With MACE-MPA-0 (machine-learned potential), we obtain for Mn2CoSn (space group F-43m) ((111)-plane biaxial strain: -1%) a softest optical mode frequency at q = 0 (negative if unstable) of 150.3 cm-1.

Calculations on Ba2SrTe3 (space group P-3m1) with PBEsol yield a softest optical mode frequency at q = 0 (negative if unstable) of 56.78 cm-1, an average lattice thermal conductivity at 300 K of 5.490 W m⁻¹ K⁻¹, a lattice thermal conductivity perpendicular to the c axis at 300 K of 5.460 W m⁻¹ K⁻¹, a lattice contribution to the c-axis thermal conductivity at 300 K of 5.550 W m⁻¹ K⁻¹ and an average κL at 300 K (isotopically pure) of 5.622 W m⁻¹ K⁻¹.

Calculations on TiAg (space group Pmma) ((010)-plane biaxial strain: +2.4%) with PBEsol yield a softest optical mode frequency at q = 0 (negative if unstable) of 83.85 cm-1.

Calculations on LaAgOSe (space group P4/nmm) (uniaxially strained by +2% along [001]) with r2SCAN yield a softest optical mode frequency at q = 0 (negative if unstable) of 37.27 cm-1, a mean electronic dielectric constant ε∞ of 6.686 and a direction-averaged n(0) of 2.586.